Calculated properties

compound  space group  case  functional  maximum distance from Rb to its first-shell neighbors [Å]  relative volume change [%]
CsRb3Sr2Ca2As4  Fmm2  at 0.5 GPa  r2SCAN meta-GGA  3.475  -2.240